DFT results

r²SCAN gives monoclinic MgBa2Si2O7 a distance between the nearest silicon and oxygen atoms of 1.61 angstrom, a distance between the nearest magnesium and oxygen atoms of 1.95 angstrom and a distance between the nearest barium and oxygen atoms of 2.70 angstrom.